DFT results

At the ωB97X level, trigonal Ba2 Br3 I3 Pb1 in P3 (remark: doubtful: it includes the strain energy of another functional's geometry) shows a relative energy vs. P-62m ordering of 52.30 meV/atom.